Task: estimate the DFT-r2SCAN result for Sc₂C [#166].
Answer: in-plane ρ0 × λ (⊥ c) 20.28 10⁻¹⁶ Ω m² and ρλ product along [001] 221.0 10⁻¹⁶ Ω m²

Q: What does r2SCAN+rVV10 shifted to the HSE06 gap give for C₁₂H₉O₃PSe [#161]?
A: The E_onset (direct absorption, α = 1/μm) is 4.19 eV, the calculated absorption threshold measured from the band-gap energy is 0.03 eV, the E_onset (direct absorption, α = 10/μm) is 4.28 eV, the α at 589 nm (direct transitions only) is 0.00 per μm and the ideal solar cell efficiency η (thickness L = 0.5 μm, direct absorption) is 0.0 %.

Task: estimate the r2SCAN+rVV10 result for TiNbSe [#129].
Answer: ΔHf -0.9 eV per atom

Task: estimate the r2SCAN+U result for TiVO4 [Cm].
Answer: mean Bader charge on titanium atoms 2.40 e, mean Bader charge on vanadium atoms 2.23 e and mean Bader charge on oxygen atoms -1.16 e

Task: estimate the DFT-r2SCAN result for SrPtZn2 [R-3m].
Answer: unscreened Drude plasma energy 5.34 eV, lowest principal unscreened plasma frequency 2.62 eV, first (lowest) plasmon energy 4.34 eV, width of the transparent region above the plasmon frequency 0.00 eV, plasmonic quality factor −ε1/ε2 at 633 nm 0.80 and total solar absorptance of an opaque surface 38 %

Task: estimate the DFT-r2SCAN result for RhPdZn₂ [#225].
Answer: density of states at the Fermi level 0.24 per eV per atom

Task: estimate the PET-OMat-S (machine-learned potential) result for Ru₂CuAl [#123].
Answer: incompressibility 202 GPa

Task: estimate the DFT-HSE06 result for Fe2Co [I4/mmm].
Answer: electronic density of states near the Fermi level (within about 0.2 eV) 0.259 states/eV per atom, spin polarization near EF -11.86 % and highest spin magnetic moment among all atomic sites 3.204 Bohr magnetons